MgAu2Zn in P63/mmc; r2SCAN meta-GGA; Vzz(Mg) -0.70 ×10²¹ V/m²; asymmetry parameter η of the Mg EFG tensor 0.00; magnitude of the Mg quadrupole coupling constant 3.36 MHz; highest zero-field quadrupole resonance frequency of the Mg nuclei 1.01 MHz; Vzz(Zn) 7.55 ×10²¹ V/m²; asymmetry parameter η of the Zn EFG tensor 0.00
KCrSn2Cl8 in P-1; r²SCAN+U+rVV10; Vzz(K) -2.12 ×10²¹ V/m²; asymmetry parameter η of the K EFG tensor 0.14; magnitude of the K quadrupole coupling constant 3.08 MHz; highest zero-field quadrupole resonance frequency of the K nuclei 1.55 MHz; Vzz(Cr) 2.92 ×10²¹ V/m²; asymmetry parameter η of the Cr EFG tensor 0.16